Simulation summary

r2SCAN gives Na3Al2(PO4)2F3 in No. 36 an energy above the hull (EAH) of 6 meV per atom, a cohesive energy of the solid of 5.31 eV/atom and a mass density of 3.07 g/cm3.
r2SCAN gives ordered Sc0.5In0.5N in No. 141 an average volume per atom of 12.1 A^3/atom.
r2SCAN gives TiZn3 on a Si (111) substrate a specific interfacial energy of 0.76 J/m².
r2SCAN+U predicts that NaNi(CO3)(SO4) in No. 4 has an effective electron mass along a* of 12 m_e.
r2SCAN gives BeAg2SiTeSe3 in No. 1 a formation energy per atom of -0.40 eV/atom.
r2SCAN predicts that ZrNi2Al4Si in No. 139 (spin-orbit: if heavy) has an electrical resistivity of a square nanowire 8 nm wide at 300 K (r2SCAN, with any SOC correction) of 26.0 micro-ohm cm.
r2SCAN+U predicts that the random-alloy phase of Ni2Si0.25Ge0.75O4 in No. 227 has an enthalpy of mixing of 1.4 meV per atom, a mixing enthalpy interaction parameter of 0.052 eV per shared site, a net spin magnetization of 0.00 μ_B/atom, a mass density of 5.86 g/cm3 and an excess volume over the linear Vegard interpolation between end members of 0.0 %.
r2SCAN gives V5Mo4Al in No. 123 a mass density of 7.69 g/cm3.
r2SCAN gives Nb3S4 in C2/m a slope of ln(magnetic moment) vs. ln(volume) of 1.68 and a bulk modulus under hydrostatic loading of 109 GPa.
r2SCAN predicts that ordered BaAg2In0.5Ga1.5 in No. 115 has an interband imaginary permittivity ε″ at 0.5 eV of 68, an interband imaginary permittivity ε″ at 0.75 eV of 37, an interband imaginary permittivity ε″ at 1 eV of 31, an interband imaginary permittivity ε″ at 1.25 eV of 32, an interband imaginary permittivity ε″ at 1.5 eV of 27 and an interband imaginary permittivity ε″ at 2 eV of 15.
r2SCAN predicts that the (10-11) surface of Ba6Pd2Ag in P-31m (ending in Ba over Ba and Pd) has a surface energy γ of 0.41 J/m².
r2SCAN gives TiRh2Zn in P4/mmm a 11 component of the elastic stiffness tensor in Voigt notation of 295 GPa, a 12 component of the elastic stiffness tensor in Voigt notation of 192 GPa, a 13 component of the elastic stiffness tensor in Voigt notation of 138 GPa, a 33 component of the elastic stiffness tensor in Voigt notation of 320 GPa, a 44 component of the elastic stiffness tensor in Voigt notation of 86.4 GPa and a 66 component of the elastic stiffness tensor in Voigt notation of 112 GPa.
HSE06 predicts that Na4Ga3Ti3O12I in P-43n has a calculated smallest valence-to-conduction band separation at the same k-point of 5.08 eV.
HSE06 + SOC predicts that GaAs0.8125P0.1875/AlP on GaP(001) has a conduction band step from GaAs0.8125P0.1875 to AlP of -0.608 eV, a valence band step from AlP to GaAs0.8125P0.1875 of 1.215 eV, a calculated band gap of GaAs0.8125P0.1875 of 1.597 eV and a calculated band gap of AlP of 2.204 eV.
r2SCAN with HSE06 band edges gives Co_Ta in double perovskite barium indium tantalate a no-phonon line energy for hole trapping by the defect in charge state -3 of 3.42 eV, a lattice relaxation energy for hole capture by the -3 charge state of 0.77 eV, a mean phonon energy ħω for hole capture at q = -3 of 65 meV, a lower bound on the Huang–Rhys factor S for hole capture in charge state -3 of 11.8 and an Eem (radiative h⁺ capture, initial charge -3) of 2.65 eV.
r2SCAN gives Ti8O2N3 in No. 12 an average volume per atom of 11.4 A^3/atom.